Ca8ZnFe6SnSi16O48 (C2) was studied in r2SCANh, where its electronic band gap (r2SCANh hybrid meta-GGA) equals 2.67 eV.